When MnAsO4 (C2/c, #15) (element: Mg) is calculated with r2SCAN+U, the mean binding energy of Mg in the voids is 4.75 eV per atom, the mean voltage on filling with Mg is 2.37 V, the swelling on filling with Mg is 12.8 %, the energy above rivals once filled with Mg is 61 meV per atom and the mean voltage of filling it with Mg is 2.37 V.